Simulation summary

With HSE06, we obtain for substitutional Zn on the Mg site in tetragonal K2MgH4 (I4/mmm) a (+2/0) level relative to the valence band maximum of 1.60 eV and a (+2/0) level's depth below the conduction band minimum of 2.92 eV. Calculations on Co2HfAl (Fm-3m) with r2SCAN yield a first moment of the normalized cobalt partial phonon density of states of 205 cm-1, a first moment of the normalized hafnium partial phonon density of states of 143 cm-1 and a first moment of the normalized aluminum partial phonon density of states of 297 cm-1. When MoF3 (R-3c) is measured, the ordered moment is 3 μB (rhombohedral VF3 type, for Mo, approximate, neutron diffraction). With r²SCAN+rVV10, we obtain for MoF3 (R-3c) (remark: not the ground state; doubtful: it relaxed to a cell whose proportions differ from the given one's by over 8%) a largest on-site spin moment of 2.011 μB. With r2SCAN, we obtain for cubic Cr4GeS8 (F-43m) a separation of the two highest valence bands in the VBM spin channel of 0.00 eV.